Calculated properties

Task: estimate the r2SCAN result for NiPd4Pt in C2/m.
Answer: stiffness coefficient c44 50.8 GPa, stiffness coefficient c55 50.5 GPa, stiffness coefficient c66 84.0 GPa, stiffness coefficient c15 20.5 GPa, stiffness coefficient c25 -23.2 GPa and stiffness coefficient c35 6.0 GPa

Task: estimate the r2SCAN+rVV10 result for RbErS2 in R-3m.
Answer: stiffness coefficient c11 98.8 GPa, stiffness coefficient c12 26.3 GPa, stiffness coefficient c13 28.7 GPa, stiffness coefficient c33 91.6 GPa, stiffness coefficient c44 31.7 GPa and stiffness coefficient c14 12.1 GPa

Task: estimate the r2SCAN+rVV10 and r2SCAN result for CsGeI3 in R3m.
Answer: stiffness coefficient c11 29.7 GPa, stiffness coefficient c12 8.6 GPa, stiffness coefficient c13 8.0 GPa, stiffness coefficient c33 20.1 GPa, stiffness coefficient c44 9.0 GPa and stiffness coefficient c14 2.3 GPa

Q: What does r2SCAN give for LaYPtAu in Amm2?
A: The stiffness coefficient c11 is 121 GPa, the stiffness coefficient c12 is 71.2 GPa, the stiffness coefficient c13 is 81.1 GPa, the stiffness coefficient c22 is 106 GPa, the stiffness coefficient c23 is 67.7 GPa and the stiffness coefficient c33 is 141 GPa.

Task: estimate the r2SCAN result for MgNi3In2 in Cmmm.
Answer: stiffness coefficient c44 85.9 GPa, stiffness coefficient c55 80.5 GPa and stiffness coefficient c66 23.4 GPa

Q: What does r2SCAN give for fluorite-type CuAl2?
A: The stiffness coefficient c11 is 178 GPa, the stiffness coefficient c12 is 72.9 GPa and the stiffness coefficient c44 is 69.7 GPa.

Task: estimate the r2SCAN+rVV10 result for PdPtSe4 in P2/m.
Answer: stiffness coefficient c11 42.3 GPa, stiffness coefficient c12 37.5 GPa, stiffness coefficient c13 36.4 GPa, stiffness coefficient c22 171 GPa, stiffness coefficient c23 57.6 GPa and stiffness coefficient c33 166 GPa

Task: estimate the r2SCAN result for β-MoO3 in P2_1/c.
Answer: stiffness coefficient c46 8.7 GPa